r2SCAN gives Nb5W4Fe (space group No. 123) a distance to the convex hull of 47 meV/atom, an atomisation energy per atom of 6.88 eV/atom, a N(EF) of 0.59 per eV per atom, a γ_band of 13.8 mJ/(mol K²), a density ρ of 12.67 g cm⁻³ and a formation energy with SOC of 0.002 eV/atom.
r2SCAN, quasi-harmonic to first order, at constant pressure, with the electrons' part, if any predicts that MnNi4 (space group No. 65) has a CP (r²SCAN, T = 300 K) of 118.5 J/(mol K).
r2SCAN+rVV10 gives TlCuAsSe3 (space group P21/m) a distance to the convex hull of 49 meV/atom, an atomisation energy per atom of 3.15 eV/atom, a N(EF) of 0.40 per eV per atom, a γ_band of 5.70 mJ/(mol K²), a density ρ of 6.69 g cm⁻³ and a formation energy with SOC of -0.184 eV/atom.
r2SCAN gives amorphous Fe68B17Ti15 (remark: a learned potential made the glass) a vibrational entropy at 300 K of 3.09 k_B per atom and a zero point energy EZP of 46.7 meV/atom.
PBEsol+DMFT predicts that CoCu2In2 (space group No. 156) (at 16 GPa) has an electronic specific heat coefficient of 11.555 mJ/(mol K²).
r2SCAN gives NaCd6F12 (space group R-3) a distance to the convex hull of 52 meV/atom, an atomisation energy per atom of 3.38 eV/atom, a N(EF) of 0.07 per eV per atom, a γ_band of 3.2 mJ/(mol K²) and a density ρ of 5.63 g cm⁻³.
PBEsol+DMFT gives LaCoH5 (space group No. 71) an electronic specific heat coefficient of 3.493 mJ/(mol K²).
r2SCAN+rVV10 predicts that ordered In0.5Ga0.5Se0.5S0.5 (space group No. 164) has a vibrational entropy S_vib at T = 50 K of 10.6 J/(mol K), a vibrational entropy S_vib at T = 100 K of 26.8 J/(mol K), a vibrational entropy S_vib at T = 200 K of 52.6 J/(mol K), a vibrational entropy S_vib at T = 298 K of 70.6 J/(mol K), a vibrational entropy S_vib at T = 600 K of 104.2 J/(mol K) and a vibrational entropy S_vib at T = 1000 K of 129.4 J/(mol K).
PBEsol+DMFT predicts that Mg2Ni2Al (space group No. 71) has an electronic specific heat coefficient of 5.925 mJ/(mol K²).
PBEsol+DMFT gives NiAs-type vanadium monosulfide (VS) (at 5 GPa) an electronic specific heat coefficient of 5.786 mJ/(mol K²).
r2SCAN predicts that Ba3Cu2O6 (space group No. 139) has a distance to the convex hull of 89 meV/atom, an atomisation energy per atom of 4.70 eV/atom, a N(EF) of 0.17 per eV per atom, a γ_band of 4.5 mJ/(mol K²) and a density ρ of 6.29 g cm⁻³.
r2SCAN+U gives ZrV3O9 (space group No. 9) a vibrational entropy S_vib at T = 50 K of 31 J/(mol K), a vibrational entropy S_vib at T = 100 K of 84 J/(mol K), a vibrational entropy S_vib at T = 200 K of 191 J/(mol K), a vibrational entropy S_vib at T = 298 K of 278 J/(mol K), a vibrational entropy S_vib at T = 600 K of 467 J/(mol K) and a vibrational entropy S_vib at T = 1000 K of 623 J/(mol K).